DFT results

Compound; Symmetry; Theory; Energy above hull [meV/atom]; Cohesive energy [eV/atom]; States at Fermi level [per eV per atom]; Unenhanced Sommerfeld coefficient [mJ/(mol K²)]; Density [g/cm³]
orthorhombic Mn2S4Ti; Imma; r²SCAN; 37; 4.52; 0.19; 3.15; 3.50